Calculated properties

formula & method & spacing [Å] \\
\hline
Ir(001) on TiO2(001) (brookite structure) & r2SCAN+rVV10 & 1.81 \\